First-principles data

Crystal  Symmetry  Method  Result
Hf3ZrO8  I-42m  DFT (PBEsol)  unit cell volume 261.3 Å³; number of formula units Z 2
AuGa  Pnma, orthorhombic  PET-MAD-S 1.6 (machine-learned potential)  unit cell volume 142.4 Å³; number of formula units Z 4
hcp Hf  P63/mmc  PET-OMat-S (machine-learned potential)  cell volume V (2 atoms) 44.81 Å³
C4H12F4O2Se2Sn2  P-1, triclinic  HSE06+D3  volume of the unit cell 319.7 Å³; number of atoms in the cell 26; volume per atom 12.30 Å³